r2SCAN meta-GGA predicts that Ta2Fe3Ir (P63/mmc, hexagonal) has a Fermi-level density of states g(EF) in the presence of SOC of 0.83 per eV per atom and a cohesive energy Ec including the spin-orbit interaction of 6.12 eV/atom.
r2SCAN meta-GGA gives Hf5PtZn4 (P4/mmm) a Fermi-level density of states g(EF) in the presence of SOC of 0.47 per eV per atom and a cohesive energy Ec including the spin-orbit interaction of 4.50 eV/atom.
r2SCAN meta-GGA predicts that Tb6Er2YSc3 (C2/m, monoclinic) has a shortest Tb–Sc distance of 3.41 Å, a shortest Er–Er bond length of 3.51 Å and a shortest Er–Y distance of 3.51 Å.
r2SCAN meta-GGA predicts that SrAl(PO4)2 (P-3m1) has a lightness in the CIE L*a*b* color space of 21, a CIE a* of -1, a colour coordinate b* of 6 and a metric chroma C*ab of 7.
G0W0@HSE06 with spin-orbit coupling gives K2GeAs2 (Ibam, orthorhombic) a signed inversion gap at the G0W0 level (negative when bands are inverted) of 2.29 eV and an energy margin of the topological classification (G0W0) of 2.29 eV.
r2SCAN meta-GGA predicts that NaNi2O4 (P2/m, monoclinic) has a magnetic moment of 0.0 Bohr magnetons per atom.
DFT (PBEsol) gives Ba2SrHf2O7 (I4/mmm, tetragonal) a theoretical widest band gap in the vicinity of the Fermi level of 3.644 eV and a theoretical gap between the highest occupied and lowest unoccupied levels of 3.644 eV.
r2SCAN+rVV10 gives Sb2Te5 (C2/m, monoclinic) a slope of ω(P) for the highest-energy phonon of -5.5 cm-1/GPa, a Gruneisen parameter of the highest phonon mode of -0.17, a min. Grüneisen γ (modes ≥ 50 cm-1) of -1.0 and a bulk modulus of 5.7 GPa.